Computed values

r2SCAN+U run on trigonal NbFe3Sr3Si2O14 (P321) finished: thermal pressure at 300 K (a) = 1.6 MPa/K, thermal pressure at 300 K (b) = 1.6 MPa/K, thermal pressure at 300 K (c) = 2.1 MPa/K